First-principles data

PBE+D4 run on BiSb in P6_3/mmc finished: unit cell volume (Z = 2) = 126.5 Å³
r2SCAN+rVV10 run on Na3LaSb2 in Pmn2_1 finished: unit-cell volume = 356.0 Å³, number of atoms in the cell = 12
r2SCAN+rVV10 run on GeSe4 in P-4 finished: conventional cell volume (Z = 1) = 134.1 Å³
MACE-MPA-0 (machine-learned potential) run on Y3Co7Cu2 in R-3m finished: unit cell volume (hexagonal axes) = 535.3 Å³, number of formula units Z = 3, volume per atom = 14.87 Å³
r2SCAN+rVV10 run on Cs2SrTa2O7 in I4/mmm finished: unit cell volume (24 atoms) = 381.1 Å³
r2SCANh run on Li7N2Cl in P-3m1 finished: volume of the conventional unit cell = 106.5 Å³, number of formula units Z = 1
PBEsol run on Ba2Pt2Al in R-3m finished: conventional cell volume (hexagonal axes) = 486.4 Å³, number of formula units Z = 3
r2SCAN+rVV10 run on Hg2CdTe2S in Cmc2_1 finished: volume of the conventional unit cell (Z = 4) = 749.8 Å³
CHGNet 0.3.0+D3(BJ) (machine-learned potential) run on γ-InSe finished: cell volume V (hexagonal axes) = 349.3 Å³, number of formula units Z = 6
r2SCAN run on KGdHfO4 in Cmcm finished: unit cell volume = 412.2 Å³, number of formula units Z = 4
vdW-DF2 run on LiZn2ScSe4 in I-42m finished: conventional cell volume = 425.6 Å³, number of formula units Z = 2, volume per atom = 26.60 Å³
PET-MAD-S 1.6 (machine-learned potential) run on Ag4CuIn in Amm2 finished: unit cell volume = 206.5 Å³, number of atoms in the cell = 12